Computed values

LDA run on Sr2PtCu (space group No. 160) finished: volume of the conventional unit cell (hexagonal axes, 12 atoms) = 357.4 Å³
r2SCAN+rVV10 run on NaLi2BiBr6 (space group No. 146) finished: volume of the conventional unit cell (hexagonal axes, 30 atoms) = 822.0 Å³